Calculated properties

monoclinic Ge₅Si₁₁ (Cm, no. 8), gallium replacing germanium, Wyckoff 2a (0.87, 0, 0.06), at the chemical potential limit that most favors the defect by r2SCAN with HSE06 band edges => energy of defect formation with the Fermi level at the gap centre 0.20 eV